crystal & symmetry & case & theory & remark & result \\
\hline
Mg6CuIn3 & P21/m & - & r²SCAN & - & energy above hull 87 meV/atom; cohesive energy 2.18 eV/atom; states at Fermi level 0.37 per eV per atom; unenhanced Sommerfeld coefficient 8.6 mJ/(mol K²); density 4.18 g/cm³ \\
Fe$_{4}$BaO$_{7}$ & P6$_{3}$/m & - & r²SCAN+U & - & isochoric heat capacity (50 K) 37 J/(mol K); isochoric heat capacity (100 K) 100 J/(mol K); isochoric heat capacity (200 K) 190 J/(mol K); isochoric heat capacity (298 K) 234 J/(mol K); isochoric heat capacity (600 K) 280 J/(mol K); isochoric heat capacity (1000 K) 292 J/(mol K) \\
WNbC$_{2}$ & Pmm2 & 3 + 3 superlattice & PBEsol+DMFT & - & electronic heat capacity coefficient γ 7.452 mJ/(mol K²) \\
SnBaS$_{2}$ & Pm & - & r²SCAN+rVV10 & - & isochoric heat capacity (50 K) 38.0 J/(mol K); isochoric heat capacity (100 K) 68.8 J/(mol K); isochoric heat capacity (200 K) 89.2 J/(mol K); isochoric heat capacity (298 K) 94.8 J/(mol K); isochoric heat capacity (600 K) 98.4 J/(mol K); isochoric heat capacity (1000 K) 99.2 J/(mol K) \\
La8In & C2/m & - & r²SCAN & - & energy above hull 35 meV/atom; cohesive energy 3.90 eV/atom; states at Fermi level 1.32 per eV per atom; unenhanced Sommerfeld coefficient 28.08 mJ/(mol K²); density 6.47 g/cm³ \\
amorphous zirconium lutetium lanthanum hafnium oxide (Lu/(Zr+Lu+La+Hf) = 0.18, La/(Zr+Lu+La+Hf) = 0.13, Hf/(Zr+Lu+La+Hf) = 0.05) & - & - & r²SCAN+rVV10 & a learned potential made the glass & vibrational entropy at 300 K 2.49 k_B per atom; zero-point energy 64.0 meV/atom \\
V$_{2}$Fr$_{3}$Br$_{9}$ & P6$_{3}$/mmc & - & r²SCAN+U+rVV10 & - & isochoric heat capacity (50 K) 197 J/(mol K); isochoric heat capacity (100 K) 281 J/(mol K); isochoric heat capacity (200 K) 328 J/(mol K); isochoric heat capacity (298 K) 339 J/(mol K); isochoric heat capacity (600 K) 346 J/(mol K); isochoric heat capacity (1000 K) 349 J/(mol K) \\
amorphous aluminum hafnium oxide (Al$_{0.78}$Hf$_{0.22}$O$_{1.61}$) & - & - & r²SCAN+rVV10 & a learned potential made the glass & vibrational entropy at 300 K 1.78 k_B per atom; zero-point energy 85.4 meV/atom \\